Simulation summary

At the DFT-r2SCAN level, ScZrPt4Ga2 (P-6m2) shows a calculated electronic band gap E<sub>g</sub> with SOC included of 0.00 eV. According to dielectric-dependent hybrid r²SCAN, GaSb (F-43m) has a calculated band-gap energy with spin-orbit effects included of 0.60 eV. Measurements on GaSb (F-43m) find a band gap of 0.73 eV (zinc blende, 300 K, direct).